First-principles data

When TaTiW2 (P2/m) is calculated with SevenNet-0 (machine-learned potential), the conventional cell volume (4 atoms) is 66.52 Å³.
We ran MACE-MPA-0 (machine-learned potential) on orthorhombic Ta2O5 (Pmmn, no. 59) and found that its conventional cell volume is 198.8 Å³, its number of atoms in the cell is 14 and its volume per atom is 14.20 Å³.
We ran GGA-PBEsol on wurtzite AlN (P63mc) and found that its conventional cell volume is 41.84 Å³, its number of atoms in the cell is 4 and its volume per atom is 10.46 Å³.
When rhombohedral Ga2CS (R-3m, no. 166) is calculated with GGA-PBEsol, the conventional cell volume (hexagonal axes, 12 atoms) is 155.9 Å³.
When tetragonal MgSnO2 (P4mm, no. 99) is calculated with MACE-MPA-0+D3(BJ) (machine-learned potential), the conventional cell volume is 202.0 Å³ and the number of atoms in the cell is 12.
When monoclinic C4H9PO4S (Pc, no. 7) is calculated with r²SCAN+D3(BJ), the conventional cell volume is 404.2 Å³ and the number of formula units Z is 2.
When orthorhombic Ti3Ru3IrRh2Al3 (Imm2, no. 44) is calculated with PET-OMat-S (machine-learned potential), the conventional cell volume (24 atoms) is 338.8 Å³ and the volume per atom is 14.12 Å³.
We ran rVV10 on C6H8I4Hg2N2 (P-1) and found that its conventional cell volume (22 atoms) is 385.9 Å³.
When Sn2SeS (P4/mmm) is calculated with LDA, the conventional cell volume is 97.22 Å³, the number of formula units Z is 1 and the volume per atom is 24.31 Å³.
When Y4SeS3Te2 (C2) is calculated with r²SCAN, the conventional cell volume (20 atoms) is 615.5 Å³.
When cubic Ti2Ru6C (Fm-3m, no. 225) is calculated with GGA-PBEsol, the conventional cell volume is 468.2 Å³ and the number of formula units Z is 4.
When tetragonal Y3Ru2Au (P4/mmm, no. 123) is calculated with WC, the conventional cell volume (Z = 1) is 120.1 Å³.
We ran r²SCAN+U on tetragonal Sr2FeNbO6 (P4/mbm, no. 127) and found that its conventional cell volume (Z = 2) is 250.4 Å³.
When monoclinic Zn8AlGa (C2/m, no. 12) is calculated with HSE06 (remark: doubtful: it relaxed to a cell whose proportions differ from the given one's by over 8%), the conventional cell volume (20 atoms) is 312.0 Å³.
We ran GGA-PBEsol on tetragonal CoPtIrAl3 (P4mm, no. 99) and found that its conventional cell volume is 78.19 Å³ and its number of atoms in the cell is 6.
We ran r²SCAN on BaPbAg2Te2F2 (P4mm) and found that its conventional cell volume is 191.4 Å³ and its number of formula units Z is 1.
When K2MgMn2P2F2 (I4/mmm) is calculated with r²SCAN, the conventional cell volume (18 atoms) is 304.4 Å³.
We ran WC on bct Sn (I4/mmm) and found that its conventional cell volume is 54.19 Å³ and its number of atoms in the cell is 2.
When La2YInN (P4/mmm) is calculated with r²SCAN+rVV10, the conventional cell volume is 126.6 Å³, the number of atoms in the cell is 5 and the volume per atom is 25.33 Å³.
We ran PET-OMat-S (machine-learned potential) on Tl3VSe2S2 (Fmm2) and found that its conventional cell volume (Z = 4) is 949.3 Å³ and its volume per atom is 29.67 Å³.
When Tl2CaSnTe4 (I-42m) is calculated with r²SCAN+rVV10, the conventional cell volume is 537.9 Å³ and the number of atoms in the cell is 16.
When hexagonal LiTaO2 (P63/mmc, no. 194) is calculated with r²SCAN, the conventional cell volume is 77.52 Å³, the number of atoms in the cell is 8 and the volume per atom is 9.690 Å³.
When cubic Na3Li29Cu10Al22 (I-43m, no. 217) is calculated with r²SCAN, the conventional cell volume is 1914 Å³ and the number of formula units Z is 2.
We ran PET-OMAD-S (machine-learned potential) on orthorhombic NbWMoSi6 (Fmm2, no. 42) and found that its conventional cell volume is 492.4 Å³ and its number of formula units Z is 4.
When orthorhombic Ti3SiC (Cmcm, no. 63) is calculated with SevenNet-l3i5 (machine-learned potential), the conventional cell volume (20 atoms) is 272.2 Å³.
When Hf2B (Cmcm) is calculated with r²SCAN, the conventional cell volume is 193.8 Å³ and the number of formula units Z is 4.
When tetragonal Hf2Ag (I4/mmm, no. 139) is calculated with GGA-PBEsol, the conventional cell volume (Z = 2) is 119.0 Å³.
We ran r²SCAN on CeCuSnH (P-3m1) and found that its conventional cell volume is 141.7 Å³, its number of formula units Z is 2 and its volume per atom is 17.71 Å³.
When monoclinic Nb2WRe5N12 (Cm, no. 8) is calculated with r²SCAN, the conventional cell volume is 445.2 Å³ and the number of atoms in the cell is 40.
We ran r²SCAN+D4 on alpha-GeTe and found that its conventional cell volume (hexagonal axes, 6 atoms) is 167.9 Å³.
When triclinic Rb2LuGaBr3Cl3 (P1, no. 1) is calculated with HSE06, the conventional cell volume (Z = 1) is 348.7 Å³ and the volume per atom is 34.87 Å³.
When tetragonal La4Ga2O (I4/mmm, no. 139) is calculated with r²SCAN+rVV10, the conventional cell volume (14 atoms) is 383.7 Å³.